First-principles data

| Compound | Symmetry | Theory | Hole mass in the heaviest direction [m_e] | Hole density of states mass [m_e] | Effective density of valence states at 300 K [per cm³] |
|---|---|---|---|---|---|
| TiRu7O16 | Immm | HSE06 | 2.8 | 1.5 | 4.6e+19 |